Within r2SCAN, KWO₃ (Pm-3m, #221) is found to have a magnetic moment of 0.00 μB per formula unit. TcNi₂B₂ (C2/m, #12) was studied in r2SCAN, where its net moment equals 0.00 μB/formula unit. LiOH·2H2O (Ama2) was studied in r²SCAN+rVV10, where its magnetic moment equals 0.00 μB/formula unit. Within r2SCAN, Li₃La₃Ir₂O₁₂ (P1, #1) is found to have a net moment of 0.00 μB/formula unit. Within r²SCAN+rVV10, Rb₃Bi₂PuTe₆ (C2/m, #12) is found to have a total spin moment of 0.00 μB per formula unit. LiNpICl₄ (C2/m, #12) was studied in r²SCAN+rVV10, where its total magnetic moment per formula unit equals 0.00 μB. Within LDA, VInBiF6 (P3) (remark: another spin order may be lower) is found to have a net moment of 3.00 μB per formula unit. Within r2SCAN, Zr₂Ir₃Pt₃ (Pmmm, #47) is found to have a magnetic moment per formula unit of 0.00 μB. HgNbS₂ (P6₃/mmc, #194) was studied in rev-vdW-DF2, where its net moment equals 0.00 μB/formula unit. CrFCl2 (Immm) was studied in r²SCAN+rVV10 (remark: other calculations of this phase find no net moment), where its total magnetic moment equals 3.0 μB per formula unit. Within PBEsol, MAX-phase Cr₂GaN is found to have a magnetic moment of 0.00 μB per formula unit. Within HSE06, LiFe₂Si (Fm-3m, #225) (remark: another spin order may be lower) is found to have a magnetic moment of 6.34 μB/formula unit.